Calculated properties

Crystal; Symmetry; Case; Functional; Density of states within about 0.2 eV of the Fermi level [states/eV per atom]; Mean Fermi velocity [10⁵ m/s]
ZrAgGa; P-6m2; using the ZrAgAl cell parameters; TPSS; 0.682; 3.761